First-principles data

r²SCAN run on Zr7Ta8WC16 [P-1] finished: net moment = 0.00 μB/formula unit